According to LDA, half-Heusler TiRhSb has a G_VRH of 61.65 GPa, an aggregate Young's modulus Y (VRH) of 164.7 GPa, a C11 of 239.8 GPa, a C12 of 130.2 GPa and a C44 of 66.72 GPa.

According to SevenNet-0 (machine-learned potential), ordered Zr₀.₂₅Ti₀.₇₅CoSi (I4mm, tetragonal) (remark: doubtful: it relaxed to a cell whose proportions differ from the given one's by over 8%) has a G_VRH of 34.94 GPa, an aggregate Young's modulus Y (VRH) of 96.93 GPa, a highest Γ-point phonon frequency of the simulation cell of 392.5 cm⁻¹, a ZrCoSi–TiCoSi mixing energy (P4/nmm endmembers as reference) of 12.97 meV atom⁻¹, a Poisson's ratio (Hill) of 0.387 and a longitudinal wave velocity of the polycrystalline aggregate of 5.691 km/s.